Simulation summary

crystal & space group & system & theory & remark & energy relative to the ferromagnetic start [meV per Mn atom] \\
\hline
ZrNbMn₂ & I4₁/amd & AFM stacking of FM (001) layers & BEEF-vdW & doubtful: it includes the strain energy of another functional's geometry & 3.63 \\